Calculated properties

formula, symmetry, functional, calculated Eg [eV]
trigonal HgVSbCl6, No. 149, hybrid DFT (HSE06), 1.43